According to HSE06, Pb₆Sn(CO₃)₇ [No. 146] has a computed band gap including spin-orbit coupling of 4.08 eV.
At the derived from HSE06+D3 and from r²SCAN's bands fitted to HSE06's (with spin-orbit coupling) level, MgAl₂Se₄ [No. 166] shows a computed band gap including spin-orbit coupling of 2.11 eV.